{"formula": "tetragonal intermetallic CaInSn2", "sg": "P4/mmm", "xc": "GGA-PBEsol", "logarithmic average phonon frequency ω_log [meV]": 8.9, "clean-limit London penetration depth [nm]": 35, "superconducting coherence length in the clean limit [nm]": 268, "superconducting gap variation over the Fermi surface [%]": 19, "λep⟨(ħω)²⟩ [meV²]": 88}